* triclinic NbIr4ZnB4 in No. 1: r²SCAN atomic volume 11.5 Å3/atom
* orthorhombic CuFeCrO4 in No. 74: r2SCAN+U ΔHf -1.64 eV/atom